Tl2LuSc5Te10 (C2/m) by HSE06 -> cell volume V (72 atoms) 2402 Å³
RbSc5S8 (C2/m) by r²SCAN -> cell volume (28 atoms) 638.7 Å³, volume per atom 22.81 Å³